Simulation summary

glassy indium-gallium-zinc-oxygen (14.3 at.% In, 14.3 at.% Ga, 14.3 at.% Zn and 57.1 at.% O), Na<sub>Zn</sub> defect, mean over sites, Fermi level at the valence band's top, against bcc Na and hcp Zn | r2SCAN (remark: the same calculation in HSE06 failed its lab check; a learned potential made the glass) | formation energy in charge state 0 1.40 eV | formation energy in charge state -1 1.55 eV
glassy lanthanum-oxygen (40 at.% La and 60 at.% O), Au<sub>i</sub> defect, mean over sites, Fermi level at the valence band's top, against fcc Au | r2SCAN (remark: the same calculation in HSE06 failed its lab check; a learned potential made the glass) | formation energy in charge state +3 -1.71 eV | formation energy in charge state +2 -0.80 eV | formation energy in charge state +1 -0.38 eV | formation energy in charge state 0 2.25 eV | formation energy in charge state -1 3.25 eV